Calculated properties

When monoclinic La$_{3}$Ir$_{2}$Ga$_{3}$ in C2/m is calculated with DFT (r2SCAN), the unscreened Drude plasma frequency ħω_p is 3.10 eV, the smallest principal value of unscreened ħω_p is 2.75 eV, the energy of the lowest plasmon mode is 12.77 eV, the −ε′/ε″ (633 nm) is 0.05, the α$_{s}$ (opaque sample) is 44 % and the T$_{vis}$ of a 10 nm film is 24 %.